DFT results

formula	symmetry	theory	calculated whole band gap of the insulating spin [eV]
Sr3Fe2NbO9	P-3m1	r2SCAN+U	1.78
Eu6CrSi2S14	P3	r²SCAN	2.73